Computed values

Hf2Zr3O10 (R-3m)
functional: MACE-MPA-0 (machine-learned potential)
conventional cell volume (hexagonal axes, 45 atoms): 504.7 Å³

ZnGa2S4 (P1)
functional: PET-MAD-S 1.6 (machine-learned potential)
conventional cell volume: 292.7 Å³
number of formula units Z: 2

Ga11Si36C36SbN12 (Cm)
functional: r²SCAN
conventional cell volume (192 atoms): 2041 Å³
volume per atom: 10.63 Å³

Hg2CdTe2Se (Cmc2_1)
functional: r2SCANh
conventional cell volume (24 atoms): 791.3 Å³

BaIn2Ga2 (I4/mmm)
functional: r²SCAN
conventional cell volume (10 atoms): 267.3 Å³
volume per atom: 26.73 Å³

zinc-blende AlP (F-43m)
functional: r²SCAN
conventional cell volume (8 atoms): 163.9 Å³
volume per atom: 20.48 Å³

Na2NiCrF7 (Imma)
functional: r2SCAN+U
conventional cell volume (Z = 4): 542.1 Å³

Sc3Sn4B (P-1)
functional: r²SCAN
conventional cell volume: 1345 Å³
number of formula units Z: 8
volume per atom: 21.01 Å³

Mg2CoGa (P6_3/mmc)
functional: r2SCAN+rVV10
conventional cell volume (Z = 2): 132.1 Å³

Ca2MgSe3 (Cc)
functional: MACE-MPA-0 (machine-learned potential)
conventional cell volume: 784.5 Å³
number of atoms in the cell: 24

LaCu2Ga (P6_3/mmc)
functional: PET-OMat-S (machine-learned potential)
conventional cell volume (8 atoms): 156.5 Å³

TiIrAg2 (P4/mmm)
functional: LDA
conventional cell volume: 60.48 Å³
number of formula units Z: 1